Within PET-OMAD-S (machine-learned potential), rock-salt ZnTe is found to have a cell volume (8 atoms) of 181.4 Å³.

Within PET-MAD-S 1.6 (machine-learned potential), TiZn2Ge (space group P4/mmm) is found to have a cell volume (4 atoms) of 58.77 Å³.

Within PET-MAD-S 1.6 (machine-learned potential), ordered Sn2.5Si0.5C2 (space group Cm) is found to have a cell volume of 348.8 Å³ and a number of atoms in the cell of 20.

Cu2GeSSe2 (space group Cmc2_1) was studied in DFT (LDA), where its cell volume (24 atoms) equals 467.2 Å³.

CuSe2O5 (space group C2/c) was studied in r2SCAN+U+rVV10, where its cell volume (Z = 4) equals 431.4 Å³.

PdSb2 (space group Pnnm) was studied in revTPSS, where its cell volume (Z = 2) equals 140.1 Å³ and its volume per atom equals 23.35 Å³.

AlSiAs (space group Cm) was studied in AM05, where its cell volume equals 265.3 Å³, its number of atoms in the cell equals 12 and its volume per atom equals 22.11 Å³.

Within DFT-PBEsol, CuRu3 (space group P-6m2) is found to have a cell volume of 52.17 Å³ and a number of atoms in the cell of 4.